Computed values

## tetragonal Ir1 Mg5 Rh2 [I4/mmm, no. 139]
DFT-r2SCAN results
volume of the conventional unit cell: 250.4 Å³
number of atoms in the cell: 16

## hexagonal In1 Pd4 [P6̄m2, no. 187]
DFT-PBEsol results
volume of the conventional unit cell: 158.2 Å³
number of atoms in the cell: 10